DFT results

## LiBaLaBr6 (P-31c)
r2SCAN+rVV10 results
EFG tensor eigenvalue V_zz for Br: -6.30 ×10²¹ V/m²
asymmetry parameter η of the Br EFG tensor: 0.78
Br quadrupolar coupling magnitude: 47.0 MHz
highest NQR transition frequency for Br: 25.8 MHz

## CaMn2C2 (Fddd), spins ferromagnetic
PBEsol results
average DOS within approximately ±0.2 eV of the Fermi level: 0.674 states/eV per atom
spin polarization P close to the Fermi level: -53.49 %
maximum local spin moment: 0.807 μB

## Ag5MgCa (I-4m2, tetragonal)
PET-OMAD-S (machine-learned potential) results
formation enthalpy: -0.2 eV atom⁻¹

## Ga2Au2ZrSc (P-6m2, hexagonal), (0001) face, terminated by a half-occupied layer of Sc, with Au beneath
r2SCAN results
surface formation energy: 1.4 J/m2